DFT results

We ran GGA-PBEsol on Ti2SiGe [P2/m] and found that its volume of the conventional unit cell (4 atoms) is 59.31 Å³.
When B20 FeGe [No. 198] is calculated with rev-vdW-DF2, the volume of the conventional unit cell (Z = 4) is 99.60 Å³ and the volume per atom is 12.45 Å³.
We ran Stillinger-Weber (force field) on HgCd5Te6 [Cm] and found that its volume of the conventional unit cell (Z = 2) is 814.4 Å³.
When ordered AlP0.5Sb0.5 [No. 160] is calculated with DFT-LDA, the volume of the conventional unit cell (hexagonal axes, 24 atoms) is 575.6 Å³.
We ran r²SCAN on CuS [No. 166] and found that its volume of the conventional unit cell (hexagonal axes) is 610.2 Å³ and its number of atoms in the cell is 36.
We ran r²SCAN on Sr3LaB24 [Cmmm] and found that its volume of the conventional unit cell is 582.4 Å³ and its number of formula units Z is 2.
When chalcostibite-type CuSbSe2 is calculated with r²SCAN, the volume of the conventional unit cell (16 atoms) is 384.8 Å³ and the volume per atom is 24.05 Å³.
We ran GGA-PBEsol on HfGeSi2O8 [No. 47] and found that its volume of the conventional unit cell (12 atoms) is 114.1 Å³.
We ran GFN1-xTB (tight binding) on zinc-blende SiGe and found that its volume of the conventional unit cell is 185.1 Å³, its number of formula units Z is 4 and its volume per atom is 23.14 Å³.
When Cs3RhF6 [R-3] is calculated with r²SCAN, the volume of the conventional unit cell (hexagonal axes) is 639.9 Å³, the number of formula units Z is 3 and the volume per atom is 21.33 Å³.
When NbZr2CN2 [No. 71] is calculated with PET-OMat-S (machine-learned potential), the volume of the conventional unit cell (12 atoms) is 143.9 Å³.
When Ti3Mo2 [No. 166] is calculated with r2SCAN+SOC, the volume of the conventional unit cell (hexagonal axes, Z = 3) is 243.0 Å³ and the volume per atom is 16.20 Å³.
When Cd3ZnSe2Te2 [P3m1] is calculated with Stillinger-Weber (force field), the volume of the conventional unit cell (8 atoms) is 234.8 Å³.
We ran HSE12 on WFe3Si2 [P4/mmm] and found that its volume of the conventional unit cell is 64.69 Å³ and its number of formula units Z is 1.
We ran PET-OMat-S (machine-learned potential) on Ca2CoO3 [No. 12] (remark: not the ground state) and found that its volume of the conventional unit cell is 151.8 Å³ and its number of atoms in the cell is 12.
We ran r2SCAN+rVV10 on CsGaP [No. 12] and found that its volume of the conventional unit cell (36 atoms) is 1273 Å³.